Compound, Symmetry, Method, Main peak of electron energy loss by TDDFT [eV]
tetragonal YCu2Si2, "P4/nmm, No. 129", time-dependent r²SCAN, 17.5